Simulation summary

rhombohedral LaNiO3 by DFT-PBEsol => net magnetization 0.05 μB/atom
cesium palladium hydride (Cs2PdH4) (space group P42/mnm, No. 136) by r2SCAN+rVV10 => net magnetization 0.00 μB/atom
intermetallic Zr2TcAu (space group P4/mmm, No. 123) by DFT (r2SCAN) => net magnetization 0.00 μB/atom
scandium palladium antimonide (ScPdSb) (space group P4/nmm, No. 129) by r2SCAN+rVV10 => net magnetization 0.00 μB/atom